Computed values

1. Tl2SrSe2O8 [R-3m]: r2SCAN energy above hull 0.0 meV/atom, cohesive energy 3.94 eV/atom, density 6.11 g/cm³, formation energy with spin-orbit coupling -1.317 eV/atom
2. LiRb2Cl3 [Cmcm]: r²SCAN+rVV10 energy above hull 2 meV/atom, cohesive energy 3.43 eV/atom, density 2.88 g/cm³
3. TiAg2Te3 [C2/m]: r²SCAN+rVV10 energy above hull 42 meV/atom, cohesive energy 3.54 eV/atom, density 6.84 g/cm³, formation energy with spin-orbit coupling -0.408 eV/atom
4. HfZr2Pt4Sb4 [I-42m]: r2SCAN energy above hull 0.0 meV/atom, cohesive energy 5.61 eV/atom, density 10.63 g/cm³, formation energy with spin-orbit coupling -0.988 eV/atom
5. C8H8FNO [Cc]: r²SCAN+rVV10 energy above hull 216 meV/atom, cohesive energy 4.97 eV/atom, density 1.42 g/cm³
6. NaFrCl2 [P4/nmm]: r²SCAN+rVV10 energy above hull 39 meV/atom, density 4.02 g/cm³, formation energy with spin-orbit coupling -2.167 eV/atom
7. VMnRbCl6 [C2]: r²SCAN+U+rVV10 energy above hull 25 meV/atom, density 2.63 g/cm³
8. HgCeCsBr6 [P312]: r²SCAN+rVV10 energy above hull 78 meV/atom, cohesive energy 3.19 eV/atom, density 4.28 g/cm³, formation energy with spin-orbit coupling -1.547 eV/atom
9. UNaCl4 [C2/m]: r²SCAN+rVV10 energy above hull 110 meV/atom, cohesive energy 4.24 eV/atom, density 3.96 g/cm³, formation energy with spin-orbit coupling -2.147 eV/atom
10. ScNaRbF5 [C2/c]: r2SCAN energy above hull 48 meV/atom, cohesive energy 4.93 eV/atom, density 3.01 g/cm³
11. ordered Rb3AuI0.5Cl1.5 [C2/m]: r²SCAN+rVV10 energy above hull 52 meV/atom, cohesive energy 2.96 eV/atom, density 4.05 g/cm³, formation energy with spin-orbit coupling -1.436 eV/atom
12. CsLaZnTe3 [Cmcm]: r²SCAN+rVV10 energy above hull 0.0 meV/atom, cohesive energy 3.72 eV/atom, density 5.22 g/cm³, formation energy with spin-orbit coupling -1.348 eV/atom [observed: density = 5.248 g/cm³ (orthorhombic, 153 K, calculated from X-ray cell)]
13. YbLi2GeO2S2 [C2]: r2SCAN energy above hull 117 meV/atom, cohesive energy 4.44 eV/atom, density 4.72 g/cm³, formation energy with spin-orbit coupling -1.843 eV/atom
14. Ho21Cs6S34Cl [C2/m]: r²SCAN+rVV10 (remark: 4f levels left out) energy above hull 0.0 meV/atom, density 5.36 g/cm³
15. V2CaO4 [C2221]: r²SCAN+U energy above hull 9 meV/atom, density 4.62 g/cm³
16. SrTe3 [Pnma]: r²SCAN+rVV10 energy above hull 101 meV/atom, cohesive energy 3.28 eV/atom, density 5.25 g/cm³, formation energy with spin-orbit coupling -0.914 eV/atom
17. SnPuLiCl6 [P-31c]: r²SCAN+U energy above hull 43 meV/atom, density 3.93 g/cm³
18. Bi2Mo3O16Te2 [C2/c]: r2SCAN energy above hull 0.0 meV/atom, cohesive energy 4.80 eV/atom, density 6.31 g/cm³, formation energy with spin-orbit coupling -1.646 eV/atom
19. C10H4O2S4 [P-1]: r²SCAN+rVV10 energy above hull 259 meV/atom, cohesive energy 5.28 eV/atom, density 1.88 g/cm³
20. Co2Sr3O5Cl2 [Imm2]: r²SCAN+U energy above hull 16 meV/atom, density 4.80 g/cm³
21. WCe3O6Cl3 [P63/m]: r²SCAN+U energy above hull 0.0 meV/atom, density 6.48 g/cm³
22. Mn2Ca3N4 [Pnna]: r2SCAN energy above hull 19 meV/atom, cohesive energy 4.48 eV/atom, density 3.87 g/cm³
23. GaTlO2 [Ima2]: r2SCAN energy above hull 0.0 meV/atom, cohesive energy 4.22 eV/atom, density 8.09 g/cm³, formation energy with spin-orbit coupling -1.532 eV/atom
24. Ca2TbUO6 [R3]: r²SCAN+U (remark: 4f levels left out) energy above hull 3 meV/atom, density 6.44 g/cm³, net moment without 4f moments 1 μB per formula unit
25. NaLaNiH6 [P3m1]: r2SCAN energy above hull 55 meV/atom, cohesive energy 3.03 eV/atom, density 4.27 g/cm³
26. KCuH2Se2O6Cl [P2/c]: r2SCAN energy above hull 0.0 meV/atom, cohesive energy 3.60 eV/atom, density 3.45 g/cm³
27. MnCa2P2 [Ibam]: r2SCAN energy above hull 0.0 meV/atom, cohesive energy 4.02 eV/atom, density 2.96 g/cm³
28. RePbNa2Cl8 [P2/m]: r²SCAN+rVV10 energy above hull 79 meV/atom, cohesive energy 3.40 eV/atom, density 3.81 g/cm³, formation energy with spin-orbit coupling -1.380 eV/atom
29. Ir2ZnSr6O12 [C2/m]: r2SCAN energy above hull 4 meV/atom, cohesive energy 5.16 eV/atom, density 6.63 g/cm³, formation energy with spin-orbit coupling -2.286 eV/atom
30. NaSbBr4 [C2/c]: r²SCAN+rVV10 energy above hull 19 meV/atom, cohesive energy 2.67 eV/atom, density 4.04 g/cm³, formation energy with spin-orbit coupling -1.016 eV/atom
31. ZrMnBa2O6 [Fm-3m]: r²SCAN+U energy above hull 37 meV/atom, density 6.50 g/cm³
32. Ga2Bi2BaO7 [C2]: r2SCAN energy above hull 41 meV/atom, cohesive energy 4.61 eV/atom, density 6.25 g/cm³, formation energy with spin-orbit coupling -1.863 eV/atom